- orthorhombic TmNiAl4 (space group Cmcm): DFT-PBE unit cell volume 408.0 Å³, number of formula units Z 4, volume per atom 17.00 Å³
- monoclinic WNb (space group P21/m): SevenNet-l3i5 (machine-learned potential) unit cell volume 68.30 Å³, number of atoms in the cell 4